Calculated properties

With HSE06, we obtain for monoclinic RbGaPo2 (space group C2/c, #15) a total spin moment of 0.00 μB per formula unit.